Calculated properties

We ran r2SCAN on Fe4Co8Ga3Si (No. 166) and found that its total magnetic moment is 21.14 μB/formula unit. We ran r2SCAN+U on Ruddlesden-Popper K3Mn2F7 and found that its magnetic moment is 0.00 μB/formula unit. When BaLuScTe4 (No. 62) is calculated with r2SCAN+rVV10, the total magnetization is 0.00 μB per formula unit. We ran r2SCAN+rVV10 on NbI2Cl3 (No. 20) and found that its total magnetization is 0.00 μB per formula unit.